Simulation summary

1. Mg₅RhAu₄ in P4/mmm, no. 123: r2SCAN ε_2^inter(3 eV) 5.9, ε_2^inter(5 eV) 2.6
2. CsPtUO₆ in Imma, no. 74: r2SCAN ε_2^inter(0.5 eV) 6.0, ε_2^inter(0.75 eV) 2.2, ε_2^inter(1 eV) 1.4, ε_2^inter(1.25 eV) 2.2, ε_2^inter(1.5 eV) 0.55, ε_2^inter(2 eV) 0.60
3. L12 LaTl₃: r2SCAN ε_2^inter(3 eV) 7.6, ε_2^inter(5 eV) 4.9
4. Au₆GaGe₂ in C2/m, no. 12: r2SCAN ε_2^inter(3 eV) 8.2, ε_2^inter(5 eV) 5.0
5. Au₂SnSb in P4/mmm, no. 123: r2SCAN ε_2^inter(0.5 eV) 50, ε_2^inter(0.75 eV) 31, ε_2^inter(1 eV) 31, ε_2^inter(1.25 eV) 27, ε_2^inter(1.5 eV) 25, ε_2^inter(2 eV) 25
6. Au₅ZnIn in Cmcm, no. 63: r2SCAN ε_2^inter(3 eV) 7.0, ε_2^inter(5 eV) 4.6
7. Y₂IrPt₃Ge₄ in P-4m2, no. 115: r2SCAN ε_2^inter(0.5 eV) 33, ε_2^inter(0.75 eV) 23, ε_2^inter(1 eV) 21, ε_2^inter(1.25 eV) 23, ε_2^inter(1.5 eV) 21, ε_2^inter(2 eV) 16
8. BaTaO₃ in Pm-3m, no. 221: r2SCAN ε_2^inter(0.5 eV) 1.0, ε_2^inter(0.75 eV) 0.30, ε_2^inter(1 eV) 0.12, ε_2^inter(1.25 eV) 0.05, ε_2^inter(1.5 eV) 0.02, ε_2^inter(2 eV) 0.30
9. Sb(SO₄)₂ in P-3m1, no. 164: r²SCAN+rVV10 ε_2^inter(0.5 eV) 0.00, ε_2^inter(0.75 eV) 0.00, ε_2^inter(1 eV) 0.00, ε_2^inter(1.25 eV) 0.00, ε_2^inter(1.5 eV) 0.00, ε_2^inter(2 eV) 1.0
10. AuHf₄N₃ in P6₃/mmc, no. 194: r2SCAN ε_2^inter(3 eV) 5.7, ε_2^inter(5 eV) 4.6
11. CoNi₂Rh in I4/mmm, no. 139: r2SCAN ε_2^inter(0.5 eV) 43, ε_2^inter(0.75 eV) 40, ε_2^inter(1 eV) 44, ε_2^inter(1.25 eV) 45, ε_2^inter(1.5 eV) 36, ε_2^inter(2 eV) 30
12. BaInAs in Pnma, no. 62: r²SCAN+rVV10 ε_2^inter(3 eV) 13, ε_2^inter(5 eV) 6.6
13. LiYPt2Ge2 in P-3m1: r2SCAN ε_2^inter(3 eV) 8.2, ε_2^inter(5 eV) 8.1
14. Y₆Te₅Se in C2/m, no. 12: r²SCAN+rVV10 ε_2^inter(0.5 eV) 50, ε_2^inter(0.75 eV) 62, ε_2^inter(1 eV) 44, ε_2^inter(1.25 eV) 20, ε_2^inter(1.5 eV) 10, ε_2^inter(2 eV) 5.1
15. ordered ZrCu₂Ga₀.₅Al₀.₅ in P-3m1, no. 164: r2SCAN ε_2^inter(0.5 eV) 15, ε_2^inter(0.75 eV) 19, ε_2^inter(1 eV) 18, ε_2^inter(1.25 eV) 19, ε_2^inter(1.5 eV) 19, ε_2^inter(2 eV) 24
16. BaRh₂BiSb in P2₁/m, no. 11: r2SCAN ε_2^inter(3 eV) 7.0, ε_2^inter(5 eV) 8.3
17. BaSr2Ag3 in P4/mmm: r2SCAN ε_2^inter(3 eV) 7.3, ε_2^inter(5 eV) 3.5
18. ordered BaGe₀.₅Si₀.₅ in Amm2, no. 38: r2SCAN ε_2^inter(3 eV) 14, ε_2^inter(5 eV) 6.4
19. YSc3C2Se2 in P3m1: r2SCAN ε_2^inter(0.5 eV) 0.01, ε_2^inter(0.75 eV) 0.65, ε_2^inter(1 eV) 5.5, ε_2^inter(1.25 eV) 5.2, ε_2^inter(1.5 eV) 5.9, ε_2^inter(2 eV) 9.8
20. Ti₂FeAu in P4/mmm, no. 123: r2SCAN ε_2^inter(0.5 eV) 59, ε_2^inter(0.75 eV) 50, ε_2^inter(1 eV) 36, ε_2^inter(1.25 eV) 24, ε_2^inter(1.5 eV) 18, ε_2^inter(2 eV) 16
21. ScZrMnNi₃ in R3m, no. 160: r2SCAN ε_2^inter(3 eV) 17, ε_2^inter(5 eV) 8.0
22. CaYRh4Sn2 in P-6m2: r2SCAN ε_2^inter(0.5 eV) 68, ε_2^inter(0.75 eV) 46, ε_2^inter(1 eV) 30, ε_2^inter(1.25 eV) 32, ε_2^inter(1.5 eV) 24, ε_2^inter(2 eV) 14
23. Zr₆Ir₅Pd in P2/m, no. 10: r2SCAN ε_2^inter(0.5 eV) 89, ε_2^inter(0.75 eV) 57, ε_2^inter(1 eV) 35, ε_2^inter(1.25 eV) 24, ε_2^inter(1.5 eV) 20, ε_2^inter(2 eV) 13
24. ScMg₃Pd₁₂ in P4/mmm, no. 123: r2SCAN ε_2^inter(0.5 eV) 69, ε_2^inter(0.75 eV) 39, ε_2^inter(1 eV) 23, ε_2^inter(1.25 eV) 17, ε_2^inter(1.5 eV) 17, ε_2^inter(2 eV) 19